Calculations on Ba2Au4Ge3As (P-4m2) with r2SCAN yield an interband ε2 (0.5 eV) of 73, an interband ε2 (0.75 eV) of 50, an interband ε2 (1 eV) of 33, an interband ε2 (1.25 eV) of 18, an interband ε2 (1.5 eV) of 16 and an interband ε2 (2 eV) of 12.

Calculations on NiRuGe$_{4}$ (I4/mcm) with r2SCAN yield an interband ε2 (3 eV) of 18 and an interband ε2 (5 eV) of 15.